Calculated properties

Formula & Symmetry & Functional & Result \\
\hline
CrP4V & Cm & r²SCAN & energy above hull 53 meV/atom; cohesive energy 4.11 eV/atom; states at Fermi level 0.15 per eV per atom; unenhanced Sommerfeld coefficient 2.04 mJ/(mol K²); density 4.78 g/cm³ \\
IrNi6Zn5 & Immm & r²SCAN & energy above hull 40 meV/atom; cohesive energy 3.71 eV/atom; states at Fermi level 0.63 per eV per atom; unenhanced Sommerfeld coefficient 17.9 mJ/(mol K²); density 10.25 g/cm³; formation energy with spin-orbit coupling -0.180 eV/atom \\